Computed values

Calculations on GeAs2S5 [P-1] with r2SCAN+rVV10 yield a volume of the conventional unit cell (Z = 2) of 412.0 Å³.

With LDA, we obtain for Cu3Si [P63/mmc] a unit-cell volume of 90.13 Å³, a number of formula units Z of 2 and a volume per atom of 11.27 Å³.